crystal & symmetry & theory & density of states at the Fermi energy [per eV per atom] \\
\hline
Ni₁₄CuSi & Amm2 & r2SCAN meta-GGA & 1.02 \\
Cs6NbP4 & P63mc & r²SCAN+rVV10 & 0.66 \\
Cr4Mn2Ga3N3 & C2/c & r2SCAN meta-GGA & 0.25 \\
CaSc3Ag4 & P4/mmm & r2SCAN meta-GGA & 0.73 \\